Calculated properties

| Formula | Symmetry | Method | Result |
|---|---|---|---|
| Sn2Mg5Ba | No. 71 | r2SCAN | cell volume 438.9 Å³; number of atoms in the cell 16 |
| NaKCs4As2 | No. 187 | r2SCAN | unit cell volume 339.5 Å³; number of atoms in the cell 8; volume per atom 42.44 Å³ |
| Ga2Ag2Ba | No. 139 | r2SCAN | cell volume (Z = 2) 234.4 Å³ |
| SnTi3Ba4S12 | No. 107 | r2SCAN | unit cell volume (Z = 2) 938.8 Å³; volume per atom 23.47 Å³ |